NaIn2Cl3 in I4/mmm, #139; r2SCAN+rVV10; net moment 0.0 μB/atom
CsRbMg2Cl6 in P-6m2; PBE0@PBE; calculated band gap 7.1 eV
NaAu in P63/mmc; GGA-PBEsol; density 8.69 g/cm³; states at Fermi level 0.28 per eV per atom
15R-SiC in R3m; GGA-PBEsol; density 3.216 g/cm³; mean distance to the nearest neighbour 1.886 Å; lattice constant a 3.080 Å; lattice constant c 37.79 Å; shortest distance from Si to another atom 1.885 Å; vs experiment: density = 3.21 g/cm³ (15R), a = 3.07 Å (15R, 298 K)
Rb2NiS2 in Immm, #71; GGA-PBE; calculated least direct gap 0.93 eV
LuNi in Pnma; r2SCAN, from the optical spectrum; plasma energy of the free electrons 4.07 eV
RbCuCl4 in C2/c; r2SCAN+rVV10; calculated least direct gap 0.93 eV
TiPt3Si4 in Pm, #6, substitutional Ga impurity at the Si site (GaSi) (site 2 of 4), 1 in 16; WC; density of states within about 0.4 eV of the Fermi level 0.490 states/eV per atom
InNb6S8 in P-3, #147; r2SCAN+rVV10; density 5.68 g/cm³; energy above competing phases -5 meV/atom; cohesive energy 5.77 eV/atom; states at Fermi level 0.19 per eV per atom
YAu2Ga2 in I4/mmm, #139; r²SCAN; bulk modulus 107 GPa
ScMg2 in I4/mmm; GGA-PBEsol; logarithmic mean energy of the phonons that couple 18.3 meV; product of λ and the phonons' mean square energy 123 meV²
RbLiSn2Te3 in R3m, #160; HSE06; calculated band gap 1.4 eV
InGaO3 in Ibca, #73; r²SCAN; Fröhlich coupling α of the electrons 1.11; binding of the electrons' large polaron 76.6 meV; Fröhlich coupling α of the holes 3.72; binding of the holes' large polaron 267.1 meV; mean energy of the longitudinal polar phonons 68 meV; electronic permittivity behind the polarons 4.19
Ac3GaN in Pm-3m; r2SCAN+rVV10; energy of formation -0.8 eV/atom
CsAgZrS3 in Cmcm, #63; r²SCAN (remark: without LO-TO splitting); top optical phonon 315 cm-1
Rb2LiCl3 in P4/nmm; r2SCAN+rVV10; net moment 0.0 μB/atom